First-principles data

Within r2SCAN+rVV10, La4Rh2Au intermetallic (space group I-42d) is found to have a cell volume of 746.5 Å³, a number of atoms in the cell of 28 and a volume per atom of 26.66 Å³.
lutetium nickel silicide (LuNi3Si2) (space group P6/mmm) was studied in PET-OMAD-S (machine-learned potential), where its unit cell volume (6 atoms) equals 79.49 Å³.
GeSi9 (space group R3m) was studied in GFN1-xTB (tight binding), where its unit-cell volume (hexagonal axes) equals 665.5 Å³ and its number of atoms in the cell equals 30.
RbN3 (space group P4/mmm) was studied in DFT-LDA, where its volume of the conventional unit cell equals 70.10 Å³ and its number of atoms in the cell equals 4.
Within rev-vdW-DF2, ZrSSe (space group P3m1) is found to have a conventional cell volume (Z = 1) of 72.02 Å³.
Within SevenNet-0 (machine-learned potential), GeSi3 (space group Cmcm) is found to have a volume of the unit cell (16 atoms) of 338.1 Å³ and a volume per atom of 21.13 Å³.
Within DFT (PBE), Ge2ZrTiO6 (space group I4mm) is found to have a volume of the unit cell of 280.9 Å³ and a number of atoms in the cell of 20.
Within HSE06 hybrid DFT, potassium cobalt selenide (KCoSe2) (space group R-3m) is found to have a unit cell volume (hexagonal axes) of 254.5 Å³, a number of formula units Z of 3 and a volume per atom of 21.21 Å³.
Mg2Pd4In3 intermetallic (space group P-3m1) was studied in DFT (PBEsol), where its unit-cell volume (9 atoms) equals 154.4 Å³.
Within DFT (PBE), Ba3PBi (space group P63/mmc) is found to have a cell volume V (Z = 2) of 426.8 Å³.
Within PET-OMAD-S (machine-learned potential), SrCu4Sn2 intermetallic (space group I4/mcm) is found to have a conventional cell volume of 505.0 Å³ and a number of atoms in the cell of 28.
Within PET-OMat-S (machine-learned potential), NaAuH2O2 (space group Pm) (remark: doubtful: it relaxed to a cell whose proportions differ from the given one's by over 8%) is found to have a conventional cell volume of 70.08 Å³ and a number of atoms in the cell of 6.
TaMoC (space group P4/nmm) was studied in r2SCAN meta-GGA, where its volume of the unit cell equals 152.8 Å³ and its number of atoms in the cell equals 12.
BeSi2As2 (space group I41/amd) was studied in r2SCAN meta-GGA, where its unit cell volume (20 atoms) equals 384.4 Å³ and its volume per atom equals 19.22 Å³.
barium cobalt zinc boride (BaCo2Zn2B) (space group P4/mmm) was studied in r2SCAN meta-GGA, where its volume of the unit cell (6 atoms) equals 98.82 Å³ and its volume per atom equals 16.47 Å³.
Within r2SCAN+U, Na3CoAl2O6 (space group P-3m1) is found to have a cell volume of 112.3 Å³ and a number of atoms in the cell of 12.
Within HSE06 hybrid DFT, LaYInZn intermetallic (space group F-43m) is found to have a conventional cell volume of 435.2 Å³, a number of atoms in the cell of 16 and a volume per atom of 27.20 Å³.
Within r2SCAN meta-GGA, kesterite Cu2ZnSnSe4 is found to have a volume of the conventional unit cell (16 atoms) of 369.8 Å³.
tin lead silicide (Sn2PbSi5) (space group Cmm2) was studied in MS0, where its unit cell volume (Z = 2) equals 406.7 Å³.
Within HSE06 hybrid DFT, strontium lanthanum oxide (Sr3La2O6) (space group C2/m) is found to have a cell volume V (Z = 2) of 410.5 Å³.
Within DFT (PBE), lead cadmium sulfide (PbCdS2) (space group P3m1) is found to have a volume of the conventional unit cell of 122.9 Å³, a number of formula units Z of 1 and a volume per atom of 30.73 Å³.
Ca2Sc5O9 (space group C2/m) was studied in DFT (PBE), where its cell volume (32 atoms) equals 384.6 Å³ and its volume per atom equals 12.02 Å³.
ZrTe5 (space group Cmcm) was studied in r2SCAN+D4, where its unit cell volume (Z = 4) equals 825.1 Å³.
Within r2SCAN meta-GGA, lanthanum magnesium gallium oxide (LaMg2GaO5) (space group P-1) is found to have a unit cell volume of 427.3 Å³, a number of formula units Z of 4 and a volume per atom of 11.87 Å³.